{"formula": "Mg2FeVO6", "sg": "#123", "xc": "PET-OMat-S (machine-learned potential)", "unit cell volume (Z = 1) [Å³]": 109.6}
{"formula": "KLiMoO4", "sg": "Cc", "xc": "DFT (r2SCAN)", "unit cell volume (Z = 4) [Å³]": 463.1}
{"formula": "TiOCl2 (titanium(IV) oxychloride)", "sg": "#194", "xc": "HSE06+D3", "unit cell volume [Å³]": 147.5, "number of atoms in the cell": 8}
{"formula": "RuB (ruthenium monoboride)", "sg": "#109", "xc": "DFT-PBEsol", "unit cell volume [Å³]": 79.88, "number of atoms in the cell": 8}
{"formula": "Sr4Zn3In", "sg": "#139", "xc": "DFT (r2SCAN)", "unit cell volume [Å³]": 488.2, "number of formula units Z": 2}
{"formula": "LaScS2", "sg": "#123", "xc": "DFT-PBEsol", "unit cell volume [Å³]": 85.62, "number of formula units Z": 1}
{"formula": "AsSeCl", "sg": "#12", "xc": "HSE06+D3", "unit cell volume (Z = 4) [Å³]": 304.2}
{"formula": "Ti2Al", "sg": "#194", "xc": "DFT (r2SCAN)", "unit cell volume [Å³]": 98.70, "number of atoms in the cell": 6}